[r2SCAN+rVV10] triclinic C10H18Cu3N4O16P4 (space group P-1): hole effective mass at 18° from [101] = 5.6 m0, hole effective mass at 5° from the b axis = 9.5 m0
[r2SCAN] tetragonal BiSnIn5 (space group P4/mmm): unscreened Drude ħω_p = 7.24 eV, smallest principal value of unscreened ħω_p = 7.11 eV, energy of the lowest plasmon mode = 11.43 eV, localised surface plasmon Q factor (−ε_1/ε_2) for 633 nm light = 1.6, absorptance averaged over the solar spectrum in the opaque limit = 16 %, T_lum (film thickness 10 nm) = 16 %